Computed values

Sc2HfIn3 (space group No. 123) was studied in DFT-PBEsol, where its cell volume V equals 127.4 Å³, its number of atoms in the cell equals 6 and its volume per atom equals 21.24 Å³.
Within PET-OMat-S (machine-learned potential), CuBe4As3 (space group No. 187) is found to have a cell volume V of 117.9 Å³ and a number of atoms in the cell of 8.
NbVCSi (space group R3m) was studied in MACE-MPA-0 (machine-learned potential), where its cell volume V (hexagonal axes, Z = 3) equals 156.8 Å³.
Al (space group Fm-3m) was studied in DFT-PBEsol, where its cell volume V (4 atoms) equals 64.73 Å³.
Within PET-OMat-S (machine-learned potential), AgAl3Bi2Se2 (space group No. 115) is found to have a cell volume V of 234.9 Å³ and a number of formula units Z of 1.
Within Tersoff (force field), diamond cubic Si (space group No. 227) is found to have a cell volume V of 160.3 Å³ and a number of atoms in the cell of 8.
Within r²SCAN+rVV10, ThUO2N2 (space group R-3m) is found to have a cell volume V (hexagonal axes, Z = 3) of 239.6 Å³.
Cu2NiSiS3Te (space group No. 8) was studied in DFT-PBEsol, where its cell volume V (16 atoms) equals 291.8 Å³.
NiGaSn (space group F-43m) was studied in DFT-r2SCAN, where its cell volume V (12 atoms) equals 206.4 Å³.
Within DFT-r2SCAN, Y6SnP2S3 (space group C2/m) is found to have a cell volume V (24 atoms) of 559.4 Å³.
β-NaFeO2-type LiGaS2 was studied in AM05, where its cell volume V equals 322.1 Å³, its number of formula units Z equals 4 and its volume per atom equals 20.13 Å³.
CsK2CuO2 (space group I4/mmm) was studied in DFT-r2SCAN, where its cell volume V equals 268.9 Å³ and its number of atoms in the cell equals 12.
Within BEEF-vdW, YPdZn (space group No. 63) is found to have a cell volume V (12 atoms) of 242.1 Å³.
Sr3BiBr3 (space group No. 221) was studied in DFT-HSE06, where its cell volume V (Z = 1) equals 273.2 Å³.
MnRu2Sb (space group Fm-3m) was studied in DFT-HSE06, where its cell volume V (16 atoms) equals 238.3 Å³.
Within DFT-PBEsol, rhombohedral AlF3 is found to have a cell volume V (hexagonal axes) of 265.0 Å³ and a number of formula units Z of 6.